Q: What does r2SCAN+rVV10 give for a (110)-oriented surface of C$_{10}$H$_{12}$FeN$_6$O$_2$PdS$_4$ (P$\bar{1}$) (terminated by H over half a plane of H, C, H, HO, S and C, from the bulk band edges)?
A: The surface electron affinity is 4.1 eV.

Task: estimate the DFT-r2SCAN result for Nd$_3$NiGaS$_7$ (P6$_3$).
Answer: vibrational free energy (50 K) 35 meV/atom, vibrational free energy (100 K) 32 meV/atom, vibrational free energy (200 K) 15 meV/atom, vibrational free energy (298 K) -13 meV/atom, vibrational free energy (600 K) -139 meV/atom and vibrational free energy (1000 K) -366 meV/atom